Calculations on Al2PAs (space group Cm) with PET-OMAD-S (machine-learned potential) yield a cell volume of 518.8 Å³, a number of formula units Z of 6 and a volume per atom of 21.62 Å³.